{"compound": "tetragonal Ca4Sb2O (001)/rhombohedral ZnCO3 (10-14) interface", "method": "r2SCAN+rVV10 with HSE06 band edges", "valence offset (film less substrate) [eV]": 3.25, "conduction offset (film less substrate) [eV]": -1.22}
{"compound": "tetragonal copper tungsten selenide (Cu2WSe4)", "space_group": "#111", "method": "r2SCAN+rVV10", "field gradient Vzz (Cu) [×10²¹ V/m²]": 1.70, "field gradient's asymmetry (Cu)": 0.82, "quadrupole coupling size (Cu) [MHz]": 9.07, "highest NQR line (Cu) [MHz]": 5.02, "field gradient Vzz (W) [×10²¹ V/m²]": 3.60, "field gradient's asymmetry (W)": 0.00}
{"compound": "Ba4Sr15La", "space_group": "P4/mmm", "method": "r²SCAN", "computed band gap [eV]": 0.00}
{"compound": "TlMgGaI2Br4", "space_group": "C2", "system": "on the lattice of TlMgInI2Br4", "method": "GGA-PBEsol", "lowest optical phonon at the zone centre (negative if imaginary) [cm⁻¹]": 24.63, "mean electronic relative permittivity": 4.462, "long-wavelength refractive index (mean over directions)": 2.112}
{"compound": "cubic Zr2Ir6B", "space_group": "#225", "method": "r²SCAN", "bulk modulus [GPa]": 292}
{"compound": "LaAgSe2", "space_group": "Cc", "method": "HSE", "computed least direct gap [eV]": 2.67, "computed band gap with spin-orbit coupling [eV]": 2.01}
{"compound": "Sb49Se51 glass", "method": "r2SCAN with HSE06's shift", "remark": "a learned potential made the glass", "refractive index at 1550 nm": 3.846}
{"compound": "CsLiTeBr4Cl2", "space_group": "C2", "system": "at 2 GPa", "method": "r²SCAN", "remark": "doubtful: two programs disagree under PBEsol", "hole mass (harmonic mean over directions) [m_e]": 4.777}